Calculated properties

r2SCAN meta-GGA predicts that tetragonal Ti2MnIr2AgGa2 [P-4m2] has a formation energy of -0.52 eV/atom.
r2SCAN meta-GGA predicts that hexagonal YbRh3B2 [P6/mmm] has a hydrostatic bulk modulus of 215 GPa.